{"compound": "CoCsO2", "space_group": "Fd-3m, No. 227", "method": "r2SCAN meta-GGA", "volume of the conventional unit cell [Å³]": 606.9, "number of formula units Z": 8}
{"compound": "MoHfTiC3", "space_group": "Imm2, No. 44", "method": "r2SCAN meta-GGA", "volume of the conventional unit cell (Z = 2) [Å³]": 130.9}
{"compound": "Cu5Ni2Zr2", "space_group": "C2/m, No. 12", "method": "DFT (PBEsol)", "volume of the conventional unit cell (18 atoms) [Å³]": 237.1, "volume per atom [Å³]": 13.17}
{"compound": "CoZr5", "space_group": "P4/mmm, No. 123", "method": "r²SCAN+rVV10", "volume of the conventional unit cell (Z = 1) [Å³]": 122.9}
{"compound": "Al2CaSb2O7", "space_group": "R32, No. 155", "method": "r2SCAN meta-GGA", "volume of the conventional unit cell (hexagonal axes) [Å³]": 546.5, "number of atoms in the cell": 36}
{"compound": "BaMg2Sb2", "space_group": "P-3m1", "method": "r²SCAN+rVV10", "volume of the conventional unit cell [Å³]": 161.0, "number of atoms in the cell": 5}
{"compound": "KCu3O2", "space_group": "P-3m1", "method": "AM05", "volume of the conventional unit cell [Å³]": 110.1, "number of atoms in the cell": 6}
{"compound": "zincblende aluminium phosphide", "space_group": "F-43m, No. 216", "method": "DFT (PBEsol)", "volume of the conventional unit cell (8 atoms) [Å³]": 163.8}
{"compound": "Zn2LiF5", "space_group": "Cmcm, No. 63", "method": "r2SCAN meta-GGA", "volume of the conventional unit cell (32 atoms) [Å³]": 387.2, "volume per atom [Å³]": 12.10}
{"compound": "InSc3YN5", "space_group": "R3m, No. 160", "method": "r2SCAN meta-GGA", "volume of the conventional unit cell (hexagonal axes) [Å³]": 368.1, "number of atoms in the cell": 30, "volume per atom [Å³]": 12.27}
{"compound": "post-perovskite gallia", "method": "GFN1-xTB (tight binding)", "volume of the conventional unit cell (Z = 4) [Å³]": 205.7}
{"compound": "Sr2YbS3", "space_group": "P-3m1", "method": "r²SCAN+rVV10", "volume of the conventional unit cell [Å³]": 150.7, "number of formula units Z": 1, "volume per atom [Å³]": 25.12}
{"compound": "InF3 (indium(III) fluoride)", "space_group": "R-3c, No. 167", "method": "r²SCAN+D4", "volume of the conventional unit cell (hexagonal axes, Z = 6) [Å³]": 344.9, "volume per atom [Å³]": 14.37}
{"compound": "PtNi3", "space_group": "Pnma, No. 62", "method": "r2SCAN meta-GGA", "volume of the conventional unit cell [Å³]": 192.5, "number of atoms in the cell": 16, "volume per atom [Å³]": 12.03}
{"compound": "PtPdRu2O8", "space_group": "Immm, No. 71", "method": "HSE06 hybrid DFT", "volume of the conventional unit cell [Å³]": 249.7, "number of formula units Z": 2, "volume per atom [Å³]": 10.41}
{"compound": "CuNiPtSc", "space_group": "Pmmm, No. 47", "method": "HSE06 hybrid DFT", "volume of the conventional unit cell (4 atoms) [Å³]": 56.24}
{"compound": "InLaOSe2", "space_group": "Aem2, No. 39", "method": "HSE06 hybrid DFT", "volume of the conventional unit cell [Å³]": 462.5, "number of formula units Z": 4}
{"compound": "CrAsS4", "space_group": "C2/m, No. 12", "method": "r²SCAN+rVV10", "volume of the conventional unit cell (24 atoms) [Å³]": 503.9, "volume per atom [Å³]": 21.00}
{"compound": "La2O2Cl", "space_group": "P4/nmm", "method": "r²SCAN+rVV10", "volume of the conventional unit cell (Z = 2) [Å³]": 221.6}
{"compound": "Ga6In7Ag14SbO28", "space_group": "P-3, No. 147", "method": "r²SCANh", "volume of the conventional unit cell [Å³]": 760.5, "number of atoms in the cell": 56}
{"compound": "LiSrWN3", "space_group": "Cc", "method": "r2SCAN meta-GGA", "volume of the conventional unit cell [Å³]": 366.0, "number of formula units Z": 4}
{"compound": "In4Bi3SbS12", "space_group": "Pm", "method": "r²SCAN+D3(BJ)-ATM", "volume of the conventional unit cell [Å³]": 478.8, "number of atoms in the cell": 20}
{"compound": "In2Sc2C", "space_group": "R-3m, No. 166", "method": "r2SCAN meta-GGA", "volume of the conventional unit cell (hexagonal axes, Z = 3) [Å³]": 303.0, "volume per atom [Å³]": 20.20}
{"compound": "Fe5Sn", "space_group": "P2/m", "method": "MACE-MPA-0 (machine-learned potential)", "volume of the conventional unit cell [Å³]": 79.21, "number of formula units Z": 1, "volume per atom [Å³]": 13.20}
{"compound": "RuAs3", "space_group": "Im-3, No. 204", "method": "DFT (PBE)", "volume of the conventional unit cell (32 atoms) [Å³]": 630.1}
{"compound": "SnCu3", "space_group": "P6_3/mmc, No. 194", "method": "DFT (PBEsol)", "volume of the conventional unit cell (Z = 2) [Å³]": 110.7}
{"compound": "Cd6S3Te2Se", "space_group": "P31m, No. 157", "method": "DFT (PBE)", "volume of the conventional unit cell [Å³]": 358.1, "number of formula units Z": 1}
{"compound": "NaNbF6 (sodium hexafluoroniobate)", "space_group": "Fm-3m, No. 225", "method": "r2SCAN meta-GGA", "volume of the conventional unit cell [Å³]": 575.1, "number of formula units Z": 4}
{"compound": "GeSn2SiO8", "space_group": "Pmmm", "method": "rigid-ion Morse (force field)", "volume of the conventional unit cell [Å³]": 124.3, "number of formula units Z": 1, "volume per atom [Å³]": 10.36}
{"compound": "VSi", "space_group": "P2_13, No. 198", "method": "rev-vdW-DF2", "volume of the conventional unit cell (8 atoms) [Å³]": 106.3}
{"compound": "ordered Al0.125In0.875Te0.25Se0.375S0.375", "space_group": "P3m1, No. 156", "method": "PBE+D3(BJ)+SOC", "volume of the conventional unit cell (16 atoms) [Å³]": 458.9, "volume per atom [Å³]": 28.68}
{"compound": "FeZn13", "space_group": "C2/m", "method": "DFT (PBEsol)", "volume of the conventional unit cell [Å³]": 384.3, "number of atoms in the cell": 28}